## tetragonal Ni2Cu5Be (No. 123)
DFT (r2SCAN) results
conventional cell volume: 84.80 Å³
number of atoms in the cell: 8

## monoclinic Li2Ca3S4 (No. 15)
DFT (r2SCAN) results
conventional cell volume (36 atoms): 759.6 Å³
volume per atom: 21.10 Å³

## monoclinic HfGeSi4N8 (No. 6)
DFT (PBEsol) results
unit cell volume: 164.2 Å³
number of atoms in the cell: 14

## monoclinic Te2ICl (No. 12)
HSE06+D3 results
volume of the conventional unit cell: 502.2 Å³
number of formula units Z: 4

## trigonal Hf3Zr2RuN6 (No. 156)
DFT (PBEsol) results
volume of the unit cell (Z = 1): 138.1 Å³

## PaPu2F11 (Ibam)
r2SCAN+U results
cell volume: 1011 Å³
number of atoms in the cell: 56

## tetragonal Mn2Ga3 (No. 83)
DFT (r2SCAN) results
volume of the unit cell (10 atoms): 144.2 Å³
volume per atom: 14.42 Å³

## TaNb3Pt4Si4 (Pm)
DFT (PBEsol) results
unit cell volume: 179.9 Å³
number of formula units Z: 1
volume per atom: 14.99 Å³